Simulation summary

r2SCAN meta-GGA gives Zr3Rh2CuAl3 [P-62m] a Drude plasma energy ħΩ_p of 3.36 eV, a root-mean-square Fermi velocity of 4.86 ×10⁵ m/s, a ρ_0λ product of 24.5 ×10⁻¹⁶ Ω m², a minimum plasma frequency of 1.76 eV, an ω_p,max of 5.26 eV and a ρ_0λ along the best axis of 11.1 ×10⁻¹⁶ Ω m².
r2SCAN+rVV10 gives rock-salt ScBi [Fm-3m] a Drude plasma energy ħΩ_p of 2.57 eV, a root-mean-square Fermi velocity of 6.67 ×10⁵ m/s and a ρ_0λ product of 51.0 ×10⁻¹⁶ Ω m².
r2SCAN meta-GGA predicts that Mg3Zr2 [R-3m] has a Drude plasma energy ħΩ_p of 3.51 eV, a root-mean-square Fermi velocity of 4.55 ×10⁵ m/s, a ρ_0λ product of 20.2 ×10⁻¹⁶ Ω m², a minimum plasma frequency of 2.90 eV, an ω_p,max of 3.77 eV and a ρ_0λ along the best axis of 17.3 ×10⁻¹⁶ Ω m².
r2SCAN meta-GGA gives Hf₂Ni₂Sn [P4/mbm, No. 127] a Drude plasma energy ħΩ_p of 3.88 eV, a root-mean-square Fermi velocity of 5.12 ×10⁵ m/s, a ρ_0λ product of 17.1 ×10⁻¹⁶ Ω m², a minimum plasma frequency of 2.44 eV, an ω_p,max of 5.77 eV and a ρ_0λ along the best axis of 8.05 ×10⁻¹⁶ Ω m².
r2SCAN meta-GGA gives LaYRh₆B₄ [Pmmm, No. 47] a Drude plasma energy ħΩ_p of 4.48 eV, a root-mean-square Fermi velocity of 4.97 ×10⁵ m/s, a ρ_0λ product of 13.2 ×10⁻¹⁶ Ω m², a minimum plasma frequency of 2.59 eV, an ω_p,max of 6.79 eV and a ρ_0λ along the best axis of 6.15 ×10⁻¹⁶ Ω m².
r2SCAN meta-GGA predicts that YPtSn [P6̄2m, No. 189] has a Drude plasma energy ħΩ_p of 2.95 eV, a root-mean-square Fermi velocity of 4.92 ×10⁵ m/s, a ρ_0λ product of 28.9 ×10⁻¹⁶ Ω m², a minimum plasma frequency of 2.28 eV, an ω_p,max of 3.97 eV and a ρ_0λ along the best axis of 15.6 ×10⁻¹⁶ Ω m².
r2SCAN meta-GGA predicts that NpIr₂P₂ [P4/nmm, No. 129] has a Drude plasma energy ħΩ_p of 1.93 eV, a root-mean-square Fermi velocity of 2.81 ×10⁵ m/s, a ρ_0λ product of 41.1 ×10⁻¹⁶ Ω m², a minimum plasma frequency of 1.62 eV, an ω_p,max of 2.07 eV and a ρ_0λ along the best axis of 35.7 ×10⁻¹⁶ Ω m².
r2SCAN+U gives CsNp₂F₈ [C2/m, No. 12] a Drude plasma energy ħΩ_p of 0.33 eV, a root-mean-square Fermi velocity of 0.28 ×10⁵ m/s, a ρ_0λ product of 134 ×10⁻¹⁶ Ω m², a minimum plasma frequency of 0.29 eV, an ω_p,max of 0.36 eV and a ρ_0λ along the best axis of 109 ×10⁻¹⁶ Ω m².
r2SCAN meta-GGA predicts that RhPtCuZn [F4̄3m, No. 216] has a Drude plasma energy ħΩ_p of 6.07 eV, a root-mean-square Fermi velocity of 5.19 ×10⁵ m/s and a ρ_0λ product of 7.49 ×10⁻¹⁶ Ω m².
r2SCAN+rVV10 predicts that La3YP4 [P2/c] has a Drude plasma energy ħΩ_p of 0.51 eV, a root-mean-square Fermi velocity of 3.01 ×10⁵ m/s, a ρ_0λ product of 622 ×10⁻¹⁶ Ω m², a minimum plasma frequency of 0.51 eV, an ω_p,max of 0.52 eV and a ρ_0λ along the best axis of 619 ×10⁻¹⁶ Ω m².
r2SCAN meta-GGA gives Y₃IrPd₂ [Cmmm, No. 65] a Drude plasma energy ħΩ_p of 5.13 eV, a root-mean-square Fermi velocity of 6.40 ×10⁵ m/s, a ρ_0λ product of 12.4 ×10⁻¹⁶ Ω m², a minimum plasma frequency of 4.98 eV, an ω_p,max of 5.37 eV and a ρ_0λ along the best axis of 11.4 ×10⁻¹⁶ Ω m².
r2SCAN meta-GGA gives Ca₄Zn₃Si [Pmm2, No. 25] a Drude plasma energy ħΩ_p of 3.20 eV, a root-mean-square Fermi velocity of 4.29 ×10⁵ m/s, a ρ_0λ product of 22.3 ×10⁻¹⁶ Ω m², a minimum plasma frequency of 1.66 eV, an ω_p,max of 3.93 eV and a ρ_0λ along the best axis of 15.4 ×10⁻¹⁶ Ω m².